Computed values

HSE06 run on Ba2OHI, (100) film, around 12 Å in thickness, indices relative to the ordered structure's axes, outermost Ba exchanged for Sr finished: calculated band gap = 4.25 eV
r2SCAN+rVV10 run on Sr5Bi3 (P63/mcm) finished: root-mean-square displacement of strontium along the c axis at 298 K = 0.160 Å, 298 K rms displacement ⟨u_⊥c²⟩^(1/2) of strontium atoms = 0.115 Å, root-mean-square displacement of bismuth along the c axis at 298 K = 0.133 Å, 298 K rms displacement ⟨u_⊥c²⟩^(1/2) of bismuth atoms = 0.095 Å
r²SCAN run on LaMg2Ga4 (Immm) finished: shear modulus of elasticity = 37 GPa, Young modulus = 93 GPa
r²SCAN run on K2PdO2 (Immm) finished: static dielectric constant κ = 8.7
HSE06 run on BaCrO4 (Cmcm), (001) surface plane, 4.0 Å thin film finished: average nearest-neighbor distance ⟨d_NN⟩ = 1.805 Å, z_max − z_min of the slab's atomic positions = 2.560 Å, shortest interatomic distance = 1.619 Å
HSE06 run on MgC2 (P42/mnm), Zr_Mg, 1/16 substitution finished: calculated maximum gap around the Fermi energy = 2.616 eV, calculated gap between the highest occupied and lowest unoccupied levels = 0.815 eV
r²SCAN run on Ti4GeN2 (Cmcm) finished: heat of formation = -1.41 eV atom⁻¹
r2SCAN+U run on BiFePaO6 (Cmm2) finished: heat of formation = -2.31 eV atom⁻¹
r2SCAN shifted to the HSE06 gap run on BaMoN3 (C2/m) finished: calculated E_onset − E_g = 0.04 eV, photon energy at which the direct absorption coefficient reaches 10 μm⁻¹ = 1.82 eV, ideal PCE at 0.5 μm absorber thickness (direct transitions only) = 31.2 %
r2SCAN+rVV10 with HSE06 band edges run on CuAu3(111) [Pm-3m]/Bi2Se3(0001) [R-3m] contact (remark: this method failed a lab check: a barrier's change between two metals on one substrate) finished: Schottky barrier height for holes = 1.03 eV
r²SCAN run on MnPt12Ga3 (P4/mmm) finished: mean atoms-in-molecules (AIM) basin volume for Mn = 9.5 Å³, mean atoms-in-molecules (AIM) basin volume for Pt = 16.6 Å³, mean atoms-in-molecules (AIM) basin volume for Ga = 10.2 Å³
MACE-MPA-0 (machine-learned potential) run on Ni4CuAgPb2 (P21/m), periodic 2/2 multilayer (remark: doubtful) finished: heat of formation = 0.18 eV atom⁻¹
r2SCAN with HSE06 band edges run on LN-type ZnSnO3, Al_Zn, growth conditions most conducive to defect formation (remark: further charges may be stable) finished: defect formation energy E^f for a mid-gap Fermi level = -1.10 eV
r2SCAN+rVV10 run on ordered Mg0.75Zn0.25O (Pmmm), at 16 GPa finished: calculated direct band gap = 4.951 eV
PBEsol+DMFT run on TaRh3 (P63/mmc) finished: largest persistent d-electron local moment in the paramagnet = 0.055 μB, max. d-shell μ_inst = 1.262 μB, mass enhancement m*/m = 1.126
r²SCAN run on CsYSeTe (R3m), constrained to the CsAcSeTe lattice finished: frequency of the lowest Γ-point optical mode (negative values denote imaginary frequencies) = 39.15 cm⁻¹, average high-frequency dielectric constant = 5.043, directionally averaged long-wavelength refractive index = 2.245, linear birefringence (e-ray index minus o-ray index) = -0.302
r2SCAN+U+rVV10 run on NaMnBr3 (Ama2) finished: heat of formation = -1.40 eV atom⁻¹
HSE06 run on cubic Y2O3 (Ia-3), Ca_Y-Va_Y complex (remark: Ca_Y–v_Y(+2) can rearrange into a lower defect; the host may rearrange around Ca_Y–v_Y(+2); the host may rearrange around Ca_Y–v_Y(+1)) finished: ε(2+/+) − E_v = 0.33 eV, E_c − ε(2+/+) = 5.33 eV
r2SCAN+rVV10 run on CaZrBi2 (R-3m) finished: DOS at E_F = 0.21 per eV per atom
r2SCAN+rVV10 run on C16H24MgN2O8 (P-1) finished: energy above the convex hull = 176 meV/atom, atomization energy per atom = 4.66 eV atom⁻¹, mass density = 1.47 g cm⁻³
r²SCAN run on Ca2PdGa6 (C2/m) finished: Ca-site V_zz = 0.52 ×10²¹ V/m², asymmetry parameter η of the Ca EFG tensor = 0.88, Ca quadrupolar coupling magnitude = 0.513 MHz, highest Ca NQR frequency = 0.101 MHz, Pd-site V_zz = 1.70 ×10²¹ V/m², asymmetry parameter η of the Pd EFG tensor = 0.34
r²SCAN run on wurtz-stannite Li2CdSiS4 finished: dω/dP of the highest-frequency phonon = 7.1 cm-1/GPa, γ_i of the highest-frequency mode = 0.57, lowest Grüneisen parameter among modes from 50 cm-1 upward = -1.1, bulk modulus of elasticity = 44 GPa
HSE06 run on GeTa(PO4)3 (R3c) finished: calculated direct band gap = 5.61 eV, bandgap calculated with spin–orbit coupling (SOC) = 5.51 eV, calculated lowest direct bandgap including spin-orbit interaction = 5.51 eV
r2SCAN+rVV10 run on Ru(10-10)/ML BiOI finished: W_ad (unrelaxed) = 0.919 J m⁻², height of the monolayer above the substrate surface = 2.54 Å, WF of the contact = 4.83 eV, vacuum level shift on adding the 2D layer = -0.500 eV